When monoclinic Mo2Ni5Pt5 (#12) is calculated with r2SCAN, the hull distance is 75 meV per atom, the E_coh per atom is 5.39 eV per atom, the density of states at the Fermi level is 0.85 per eV per atom, the bare Sommerfeld coefficient is 24.0 mJ/(mol K²), the crystallographic density Dx is 15.13 g/cm³ and the DFT+SOC formation energy is -0.147 eV per atom.

When LaIr2Si2 (I4/mmm) is calculated with r2SCAN, the constant-volume heat capacity at 50 K is 31.0 J/(mol K), the constant-volume heat capacity at 100 K is 67.0 J/(mol K), the constant-volume heat capacity at 200 K is 100.5 J/(mol K), the constant-volume heat capacity at 298 K is 112.5 J/(mol K), the constant-volume heat capacity at 600 K is 121.5 J/(mol K) and the constant-volume heat capacity at 1000 K is 123.5 J/(mol K).